Calculated properties

ordered TiGe0.5Si1.5 in C2 by r2SCAN -> density of electronic states g(E) within roughly 0.2 eV on either side of the Fermi level 0.349 states/eV per atom, intraband plasma frequency ωp (isotropic average) 5.240 eV, orientationally averaged ρλ figure of merit 12.45 10⁻¹⁶ Ω m²
CuCaAsF in P4/nmm, in the unit cell of SrCuAsF by PBEsol -> density of electronic states g(E) within roughly 0.2 eV on either side of the Fermi level 0.419 states/eV per atom
V2TaSiC4 in P3m1, under biaxial strain of -1% in the (10-10) plane by TM -> density of electronic states g(E) within roughly 0.2 eV on either side of the Fermi level 0.588 states/eV per atom
HfZrTi2N4 in Pmm2 by PBEsol -> density of electronic states g(E) within roughly 0.2 eV on either side of the Fermi level 0.271 states/eV per atom, arithmetic mean of the Voigt and Reuss shear moduli 155.0 GPa, VRH Young's modulus 391.7 GPa, Poisson's ratio from the Hill-averaged bulk and shear moduli 0.263, longitudinal wave velocity of the polycrystalline aggregate 7.600 km/s, transverse wave speed cT in a polycrystalline solid 4.308 km/s
ZnZr4SiC2 in P-6m2 by PBEsol -> density of electronic states g(E) within roughly 0.2 eV on either side of the Fermi level 0.581 states/eV per atom, arithmetic mean of the Voigt and Reuss shear moduli 64.10 GPa, VRH Young's modulus 166.1 GPa, elastic stiffness coefficient c11 247.8 GPa, elastic stiffness coefficient c12 94.26 GPa, elastic stiffness coefficient c13 80.23 GPa
Mo2Ge3 in C2/m, in the unit cell of Ta2Ge3 by N12 -> density of electronic states g(E) within roughly 0.2 eV on either side of the Fermi level 0.728 states/eV per atom
Ag6InSb in P-6m2 by LDA -> density of electronic states g(E) within roughly 0.2 eV on either side of the Fermi level 0.274 states/eV per atom
ZnAgPd2 in Fm-3m, under an applied pressure of 8 GPa by MS2 -> density of electronic states g(E) within roughly 0.2 eV on either side of the Fermi level 0.168 states/eV per atom, Fermi-surface average of vF 10.32 10⁵ m/s
Cu3Ag2 in R-3m by r2SCAN -> density of electronic states g(E) within roughly 0.2 eV on either side of the Fermi level 0.278 states/eV per atom
Ti3Si5Ge in C2, -1.5% uniaxial strain along [100] by r2SCAN -> density of electronic states g(E) within roughly 0.2 eV on either side of the Fermi level 0.387 states/eV per atom, E(ε) − E(0) 3.183 meV/atom, uniaxial stress σ (positive in tension) -4.851 GPa
Bi2In2S5 in P-3m1, in the unit cell of In2Bi2Se5 by SCAN+rVV10 -> density of electronic states g(E) within roughly 0.2 eV on either side of the Fermi level 0.258 states/eV per atom
Fe2Pb in P-3m1 by TASK -> density of electronic states g(E) within roughly 0.2 eV on either side of the Fermi level 0.804 states/eV per atom, spin polarization P close to the Fermi level -67.05 %, highest spin magnetic moment among all atomic sites 3.027 μB